First-principles data

compound; space group; theory; m*_DOS (electrons) [m_0]; conduction-band effective DOS at 300 K [cm^-3]; energy separation to the next conduction band [eV]; hole mass [m_0]; valence-band density-of-states effective mass [m_0]; VB effective density of states at 300 K [cm^-3]
C12H15ClN4O3; P-1; r2SCAN+rVV10; 8.7; 6.5e+20; 0.26; 26; 18; 2e+21
ordered TlYTe1.5Se0.5; P3m1; r2SCAN+rVV10; 2.6; 1.1e+20; 0.15; 0.26; 0.26; 3.4e+18